DFT results

crystal; space group; case; functional; photodiode electron mobility μn [cm²/(V s)]; μp in the photodiode [cm²/(V s)]
In2Te3; Cc; wavelength: 405, thickness: 500, diameter: 20, bias: 1.2, gap: HSE06, bands: semilocal; AMSET (on r2SCAN's bands); 413.2; 75.3